{"formula": "Nd3N2SeBr", "sg": "Pnma", "xc": "r²SCAN+rVV10", "average Bader charge of Nd [e]": 1.86, "average Bader charge of N [e]": -1.71, "average Bader charge of Se [e]": -1.36, "average Bader charge of Br [e]": -0.81}
{"formula": "carbon dioxide (CO2)", "sg": "P4_2/mnm", "xc": "DSH", "remark": "doubtful: the result may have an error that comes from the set-up or the analysis", "median photon energy hν for optical transitions [eV]": 15.79}
{"formula": "SrCaFe(PO4)2", "sg": "P-1", "xc": "r²SCAN+U", "single-crystal elastic constant C24 [GPa]": -1.1, "single-crystal elastic constant C25 [GPa]": 3.2, "single-crystal elastic constant C26 [GPa]": 8.7, "single-crystal elastic constant C34 [GPa]": 13.0, "single-crystal elastic constant C35 [GPa]": 8.0, "single-crystal elastic constant C36 [GPa]": 2.9}
{"formula": "K4(H6TeO6)(P4O12)·2H2O", "sg": "C2/c", "xc": "r²SCAN", "E_hull [meV atom⁻¹]": 28, "cohesive energy per atom [eV per atom]": 4.31, "theoretical density [g cm⁻³]": 2.62, "energy of formation including the spin-orbit interaction [eV per atom]": -1.760}
{"formula": "ZnS (110) [F-43m]/SiGe (110) [F-43m] heterointerface", "xc": "r²SCAN+rVV10 with dielectric-dependent hybrid r²SCAN band edges", "remark": "not checked against measurements", "valence band offset Ev(ZnS) − Ev(SiGe) [eV]": -2.33, "conduction band offset Ec(ZnS) − Ec(SiGe) [eV]": 0.62}
{"formula": "tetragonal strontium zirconium oxide", "sg": "I4/mcm", "case": "under 12 GPa", "xc": "TASK", "electron band mass [m_e]": 0.70}
{"formula": "ScFeBC", "sg": "P4/nmm", "xc": "r²SCAN", "unscreened Drude plasma energy [eV]": 3.73, "minimum unscreened plasma energy over polarizations [eV]": 3.55, "ħω of the lowest plasmon [eV]": 13.22, "solar-weighted absorptance of an optically thick sample [%]": 48, "VLT (10 nm film) [%]": 29, "width of the hyperbolic region [eV]": 0.00}
{"formula": "Y6IrS5", "sg": "C2/m", "xc": "r²SCAN", "unscreened Drude plasma energy [eV]": 2.30, "minimum unscreened plasma energy over polarizations [eV]": 2.02, "ħω of the lowest plasmon [eV]": 12.75, "plasmonic quality factor −ε1/ε2 at 633 nm": 0.07, "solar-weighted absorptance of an optically thick sample [%]": 57, "VLT (10 nm film) [%]": 55}
{"formula": "CuBe2O3", "sg": "P42/mmc", "xc": "r²SCAN+U", "G [GPa]": 82, "Young's modulus (Y) [GPa]": 218}
{"formula": "ordered Ge0.4375Si0.5625", "sg": "Pm", "case": "valence-band holes", "xc": "r²SCAN+SOC", "remark": "The undoped crystal's own electrons and holes change the coefficient by 10 μV/K or more up to 10¹⁸ per cm³ at 600 K and up to 10¹⁹ at 900 K, and the second set's often at heavier doping and lower temperature too. Those values hang on the gap, and on giving electrons and holes the same relaxation time. r2SCAN usually makes a gap too narrow. HSE06 gives these bands a gap of 0.95 eV", "thermoelectric power at 300 K and a carrier density of 1e+18 cm⁻³ [μV K⁻¹]": 419, "thermoelectric power at 300 K and a carrier density of 1e+19 cm⁻³ [μV K⁻¹]": 238, "thermoelectric power at 300 K and a carrier density of 1e+20 cm⁻³ [μV K⁻¹]": 99, "thermoelectric power at 300 K and a carrier density of 1e+21 cm⁻³ [μV K⁻¹]": 29}
{"formula": "Cu2ZnGeTeS3", "sg": "P1", "case": "temperature: 600, bands: hse06, carriers: electrons, doping: 19", "xc": "phonons at Γ and the response to a field (r²SCAN)", "AMSET input static dielectric constant ε0": 12.2, "effective polar-mode energy Epo [meV]": 34}
{"formula": "Au2ReCl8", "sg": "P-1", "xc": "r²SCAN+rVV10", "exfoliation energy normalised by in-plane area [meV/Å^2]": 14.5, "energy cost per atom of exfoliating a layer [meV atom⁻¹]": 74, "single-layer electronic density of states at the Fermi energy [per eV per atom]": 0.41, "single-layer work function Φ [eV]": 6.36, "net moment μ_net of the free-standing layer [μB per formula unit]": 1.35}
{"formula": "melt-quenched amorphous S7Sb11Te82", "xc": "r²SCAN+rVV10", "remark": "a learned potential made the glass", "density (d) [g cm⁻³]": 5.658, "Young's modulus (Y) [GPa]": 20.201, "mean number of nearest neighbours": 2.369, "average bond length d_avg [Å]": 2.824, "formation energy [eV per atom]": 0.073}
{"formula": "CaPd4Ag2", "sg": "I4/mmm", "xc": "r²SCAN", "calculated Eg [eV]": 0.00}
{"formula": "alpha-zirconium sulphate", "case": "at a temperature of 300 K", "xc": "r²SCAN", "frequency ω at which the normalized cumulative κL of 100 nm grains reaches 90% [1/cm]": 331}
{"formula": "TaNbBeB", "sg": "Amm2", "xc": "r²SCAN", "Ta 5d PDOS at EF (states/eV/Ta atom)": 0.57, "Nb 4d PDOS at EF (states/eV/Nb atom)": 0.68, "B 2p PDOS at EF (states/eV/B atom)": 0.063}
{"formula": "CaLaPd4Ge2", "sg": "P-6m2", "xc": "r²SCAN", "abs(CQ) for La [MHz]": 63.0, "highest La NQR frequency [MHz]": 13.5, "Vzz at the Ge nucleus [×10²¹ V/m²]": 7.43, "germanium electric field gradient (EFG) asymmetry parameter": 0.00, "abs(CQ) for Ge [MHz]": 35.2, "highest Ge NQR frequency [MHz]": 5.87}
{"formula": "YAgP2", "sg": "P4/nmm", "xc": "r²SCAN", "Vzz at the Y nucleus [×10²¹ V/m²]": 3.46, "yttrium electric field gradient (EFG) asymmetry parameter": 0.00, "Vzz at the Ag nucleus [×10²¹ V/m²]": 0.80, "silver electric field gradient (EFG) asymmetry parameter": 0.00}
{"formula": "Nb3Be3Ga2", "sg": "Cmcm", "xc": "r²SCAN", "Drude plasma energy ħΩ_p [eV]": 2.97, "Fermi velocity vF (rms) [×10⁵ m/s]": 3.99, "ρλ [×10⁻¹⁶ Ω m²]": 24.3, "lowest Drude plasma frequency [eV]": 2.69, "largest principal plasma frequency [eV]": 3.11, "ρλ product along the best axis [×10⁻¹⁶ Ω m²]": 20.8}
{"formula": "TaW3Se6Te2", "sg": "P-6m2", "case": "Nb substituting for W (next to 3 Se and 3 Te), 1 in 9", "xc": "r²SCAN+rVV10", "energy of substitution [eV]": -1.12}
{"formula": "NbW2O8", "sg": "P2_12_12_1", "xc": "r²SCAN+U", "mean atomic volume [Å3/atom]": 13.9}
{"formula": "ZrRh5P", "sg": "P4/mmm", "xc": "r²SCAN", "CIE L*": 77, "CIE a*": 0.00, "CIELAB b*": -4, "CIELAB chroma": 4}
{"formula": "La3AgSiS7", "sg": "P63", "case": "Ag vacancy", "xc": "r²SCAN with HSE06 band edges", "zero-phonon line for electron capture in charge state 0 [eV]": 1.94, "dFC (electron capture, initial charge state 0) [eV]": 0.46, "mean phonon energy Eph for capture of an electron by the 0 charge state [meV]": 23, "classical nonradiative multiphonon (NMP) barrier for electron capture in charge state 0 [eV]": 1.18, "vertical emission energy for radiative electron capture by the 0 state [eV]": 1.48, "photoluminescence linewidth at 300 K for recombination of a conduction-band electron with the defect in charge state 0 [eV]": 0.38}
{"formula": "La2InBi", "sg": "Cmcm", "xc": "r²SCAN+rVV10", "average Bader charge of La [e]": 1.46, "average Bader charge of In [e]": -1.30, "average Bader charge of Bi [e]": -1.61}